1. BiAgCd₂O₄ (Pmc2₁, #26): DFT (PBE) cell volume (16 atoms) 269.9 Å³, volume per atom 16.87 Å³
2. W₅GeSi₄ (P4/mmm, #123): r2SCAN meta-GGA unit cell volume (10 atoms) 142.2 Å³
3. La2ZnSnO6 (R-3): r2SCAN meta-GGA unit cell volume (hexagonal axes) 391.2 Å³, number of atoms in the cell 30
4. IrAg₂I₆ (R3̄, #148): rVV10 unit cell volume (hexagonal axes, 27 atoms) 878.7 Å³
5. AuCu₂CoReGe (P1, #1): r2SCAN meta-GGA conventional cell volume 994.3 Å³, number of atoms in the cell 72, volume per atom 13.81 Å³
6. Y₄C₂BiS (P6̄m2, #187): r2SCAN meta-GGA cell volume (8 atoms) 168.0 Å³
7. PdSiS₃ (C2/m, #12): rev-vdW-DF2 unit-cell volume 415.2 Å³, number of formula units Z 4
8. Cu₆PtPd₁₂ (R3̄, #148): r2SCAN meta-GGA volume of the unit cell (hexagonal axes) 795.7 Å³, number of atoms in the cell 57
9. TaTiGe₂ (Pmmm, #47): HISS volume of the unit cell 64.21 Å³, number of atoms in the cell 4
10. AlAu₃Pd₆ (P2₁/m, #11): r2SCAN meta-GGA volume of the unit cell 310.6 Å³, number of atoms in the cell 20
11. WSe₂ (tungsten diselenide) (C2/m, #12): rev-vdW-DF2 cell volume 255.0 Å³, number of formula units Z 4
12. AgAuCl2 (R-3m): PET-MAD-S 1.6 (machine-learned potential) cell volume (hexagonal axes) 254.5 Å³, number of atoms in the cell 12, volume per atom 21.21 Å³
13. Sr₂GeO₄ (strontium orthogermanate) (I4/mmm, #139): AM05 cell volume 183.8 Å³, number of atoms in the cell 14
14. ZnPd₂Pt₂ (C2/m, #12): DFT (PBEsol) unit cell volume 144.7 Å³, number of atoms in the cell 10
15. Ta16AgAu (C2/m): EAM (force field) volume of the conventional unit cell 653.5 Å³, number of atoms in the cell 36
16. TaWTe₄ (P6̄m2, #187): rev-vdW-DF2 unit cell volume 157.1 Å³, number of formula units Z 1, volume per atom 26.19 Å³